Calculated properties

Compound & Space group & Method & Result \\
\hline
Hf2NiIr & P21/m & r²SCAN & cell volume V 136.5 Å³; number of atoms in the cell 8; volume per atom 17.06 Å³ \\
Mn5FeAs4 & I222 & r²SCAN & conventional cell volume (20 atoms) 404.8 Å³ \\
BiIn2SbTe6 & Pm & SCAN+rVV10 & volume of the unit cell (Z = 1) 324.0 Å³ \\
tetragonal PdIr$_3$Ce$_2$Si$_4$ & #115 & SevenNet-0 (machine-learned potential) & volume of the unit cell 174.3 Å³; number of atoms in the cell 10 \\
orthorhombic PtNiSi$_2$ & #31 & GGA-PBEsol & volume of the conventional unit cell 107.5 Å³; number of atoms in the cell 8; volume per atom 13.44 Å³ \\
cubic Cu$_4$YLa & #216 & r²SCAN & cell volume (Z = 4) 423.4 Å³ \\
WMoAs2I2 & P-6m2 & rev-vdW-DF2 & volume of the unit cell 128.0 Å³; number of formula units Z 1 \\
monoclinic Ga$_2$S$_3$ & - & GGA-PBEsol & unit-cell volume (20 atoms) 426.8 Å³; volume per atom 21.34 Å³ \\
Y3InN & Pm-3m & r²SCAN & unit cell volume (5 atoms) 111.2 Å³; volume per atom 22.25 Å³ \\
rhombohedral Si$_3$H$_{12}$AlN & #160 & rVV10 & unit cell volume (hexagonal axes) 583.1 Å³; number of formula units Z 3 \\
Pt2NiSi3 & R3m & r²SCAN & unit cell volume (hexagonal axes) 276.3 Å³; number of atoms in the cell 18 \\
monoclinic Bi$_2$GaMgPd$_8$Mn$_4$ & #12 & MACE-MPA-0 (machine-learned potential) & volume of the conventional unit cell 536.9 Å³; number of atoms in the cell 32 \\
hexagonal In$_2$PtRhTi$_2$ & #187 & HSE06 & volume of the unit cell 100.9 Å³; number of formula units Z 1 \\
cubic BiSr$_3$N & #221 & r²SCAN+rVV10 & unit cell volume 140.5 Å³; number of atoms in the cell 5; volume per atom 28.10 Å³ \\
orthorhombic BiInCsSb & #65 & r²SCAN+rVV10 & unit-cell volume 1295 Å³; number of formula units Z 8 \\
trigonal Ga$_2$AlAs$_2$Bi & #156 & GAM & cell volume V 338.0 Å³; number of formula units Z 2 \\
trigonal Zr$_2$O & #164 & HSE12s & conventional cell volume 47.46 Å³; number of atoms in the cell 3 \\
hexagonal Ga$_5$Ba & #191 & r²SCAN & unit cell volume (6 atoms) 134.0 Å³ \\
rhombohedral Ni$_3$PtS$_6$ & #146 & HSE06 & unit cell volume (hexagonal axes, Z = 3) 459.5 Å³ \\
HfGe2N4 & Pnma & r²SCAN & unit cell volume (56 atoms) 688.2 Å³ \\
cubic GaFeIrSc & #216 & HSE06 & volume of the unit cell 243.5 Å³; number of atoms in the cell 16; volume per atom 15.22 Å³ \\
C15 W$_2$Zr & - & WC & unit cell volume 437.6 Å³; number of formula units Z 8 \\
Cs2Zn3Zr2S8 & P-1 & r²SCAN+rVV10 & unit-cell volume 400.1 Å³; number of formula units Z 1 \\
GeBiInTe4 & I-4m2 & PET-OMat-S (machine-learned potential) & unit-cell volume (Z = 2) 464.7 Å³; volume per atom 33.19 Å³ \\